Calculated properties

Formula  Symmetry  Theory  Remark  Result
CoNi4Si10  I4/mmm  r2SCAN  -  unit cell volume 383.6 Å³; number of formula units Z 2
CoP3 skutterudite  -  r2SCAN  -  unit cell volume 454.7 Å³; number of formula units Z 8
Zr4Mo3Mn5  P-6m2  r2SCAN  -  unit cell volume 207.0 Å³; number of atoms in the cell 12
V9W4  R-3m  r2SCAN  doubtful  unit cell volume (hexagonal axes) 550.9 Å³; number of atoms in the cell 39
Ge3Si  R-3m  PET-OMat-S (machine-learned potential)  -  unit cell volume (hexagonal axes) 549.8 Å³; number of atoms in the cell 24; volume per atom 22.91 Å³
Ge  -  Tersoff (force field)  -  unit cell volume (8 atoms) 181.0 Å³
Mn6ZnGaN2  P4/mmm  r2SCAN  -  unit cell volume (10 atoms) 125.1 Å³; volume per atom 12.51 Å³
Y2Mg2O5  Pnnm  r²SCAN+U  -  unit cell volume 236.0 Å³; number of atoms in the cell 18
PtAu3  P4/mmm  EAM (force field)  -  unit cell volume 66.09 Å³; number of atoms in the cell 4
Cr3N  C222_1  r2SCAN  -  unit cell volume (Z = 4) 183.8 Å³; volume per atom 11.49 Å³
TiScO3  R3c  MACE-MPA-0 (machine-learned potential)  -  unit cell volume (hexagonal axes) 337.0 Å³; number of formula units Z 6
Pb2UCoO6  Fm-3m  PBEsol  doubtful  unit cell volume (40 atoms) 540.5 Å³; volume per atom 13.51 Å³
IrTeBr  P3m1  PET-MAD-S 1.6+D3(BJ) (machine-learned potential)  -  unit cell volume 76.11 Å³; number of atoms in the cell 3; volume per atom 25.37 Å³
Ru2Co3PtAl2  Pmmm  MACE-MPA-0 (machine-learned potential)  -  unit cell volume (8 atoms) 103.3 Å³
GeSc2Se2Te2  I-4m2  WC  -  unit cell volume 360.3 Å³; number of formula units Z 2
Mg2CdZnS4  Amm2  r²SCAN+rVV10  -  unit cell volume (16 atoms) 356.7 Å³
Hf2TiSi2  P4/mbm  r2SCAN  -  unit cell volume (Z = 2) 171.7 Å³
SrMg2O3  Immm  r2SCAN  -  unit cell volume 146.5 Å³; number of formula units Z 2
NbMn3Os2  C2/m  r2SCAN  -  unit cell volume (12 atoms) 175.4 Å³; volume per atom 14.62 Å³
Ni3CuSn3  Cm  r2SCAN  -  unit cell volume (Z = 2) 228.3 Å³
Mg2SnTe4  I-42m  WC  -  unit cell volume (14 atoms) 480.7 Å³
galena (PbS)  Fm-3m  rev-vdW-DF2  -  unit cell volume (Z = 4) 212.4 Å³
Pd8Te  I4/mmm  r2SCAN  -  unit cell volume 280.3 Å³; number of formula units Z 2; volume per atom 15.57 Å³
CdCuOS  P4/nmm  r2SCAN  -  unit cell volume 129.7 Å³; number of atoms in the cell 8
Cd5HgS3Te3  Cm  PBEsol  -  unit cell volume (24 atoms) 696.8 Å³
ScCu2Zn2  I4/mmm  r2SCAN  -  unit cell volume (10 atoms) 152.7 Å³; volume per atom 15.27 Å³
Ga2SeS  P3m1  PBEsol+D3(BJ)  -  unit cell volume 174.6 Å³; number of atoms in the cell 8; volume per atom 21.83 Å³
Au  P6/mmm  SOGGA  -  unit cell volume (1 atom) 17.97 Å³
Sr2SSe  R-3m  r2SCAN  -  unit cell volume (hexagonal axes) 351.1 Å³; number of formula units Z 3
LaMnAl4  Cmcm  r2SCAN  -  unit cell volume (Z = 4) 468.2 Å³
Ba4Ti3Si3O16  Pc  r2SCAN  -  unit cell volume 785.2 Å³; number of atoms in the cell 52
Cd2NF  I4_1/amd  PBEsol  -  unit cell volume (Z = 4) 232.2 Å³